With DFT-r2SCAN, we obtain for germanium (Ge) (R-3c) a magnetic moment of 0.00 μ_B/atom. With r2SCAN+rVV10, we obtain for Y5GaS9 (P-1) a modulus of elasticity in shear of 28.5 GPa, a Young's modulus of 72.4 GPa, a Poisson coefficient of 0.27, a calculated density of 3.52 g/cm^3, an incompressibility K of 51.9 GPa and a universal anisotropy of 0.35. With r2SCAN+rVV10, we obtain for Al2PuCl8 (C2/c) a mean Bader charge on aluminum atoms of 2.45 e, a mean Bader charge on plutonium atoms of 1.59 e and a mean Bader charge on chlorine atoms of -0.81 e. Calculations on In(SeH)Se (Pc) with r2SCAN+rVV10 shifted to the HSE06 gap yield a computed absorption threshold measured from the band-gap energy of 0.86 eV, a direct absorption edge (α = 10 μm⁻¹) of 3.34 eV, a 589 nm absorption coefficient due to k-conserving transitions of 0.71 per μm and an ideal solar cell efficiency for a 0.5 μm thick absorber with direct absorption only of 15.7 %. Calculations on Li2PrNpO2Se2 (P4mm) with DFT-HSE06 (remark: 4f levels left out) yield a computed energy gap of 2.13 eV. With DFT-r2SCAN, we obtain for InHf4N3 (P63/mmc) a volume of 14.1 Å³ per atom. Calculations on Na2RaSn (Pmmn) with DFT-r2SCAN yield a radium 6d density of states at the Fermi energy per eV per radium atom of 0.013, a tin 5s density of states at the Fermi energy per eV per tin atom of 0.003 and a tin 5p density of states at the Fermi energy per eV per tin atom of 0.073. Calculations on a Si_i center in Zr3SiO8 (I-42m) with DFT-HSE06 (remark: further charges may be stable) yield a (+4/+2) thermodynamic transition level above the valence band edge of 4.38 eV, a (+4/+2) thermodynamic transition level below the conduction band edge of 1.28 eV, a (+2/0) thermodynamic transition level above the valence band edge of 4.52 eV and a (+2/0) thermodynamic transition level below the conduction band edge of 1.14 eV. Calculations on PbEu(OH)2Br2 (Cm) with DFT-r2SCAN yield an absolute local spin moment on Eu including SOC of 6.67 μ_B and a net spin magnetisation including spin-orbit coupling of 6.94 μB per formula unit. Calculations on La2Fe2Co15 (R-3m) with DFT-r2SCAN yield a calculated density of 8.37 g/cm^3, an energy above the lowest-energy combination of other phases of 54 meV per atom, a cohesive energy (E_coh) of 4.65 eV per atom and a DOS at E_F of 0.73 per eV per atom. Calculations on NbAl4 (I4/m) with DFT (LDA) yield a volume of 15.7 Å³ per atom. Calculations on a F_O center in ordered Mg0.75Hg0.25O (Cmmm) (4h site at (0.22, 0, 0.5)) with DFT-HSE06 yield a (+1/0) thermodynamic transition level above the valence band edge of 2.15 eV and a (+1/0) thermodynamic transition level below the conduction band edge of 0.00 eV.